DFT-r2SCAN run on Pd12GaBi3 (space group P4/mmm), (114) facet finished: adsorption energy of C by r2SCAN = 2.954 eV, adsorption energy of CH3 by r2SCAN = 0.76 eV, adsorption energy of C less that of CH3 by r2SCAN = 2.20 eV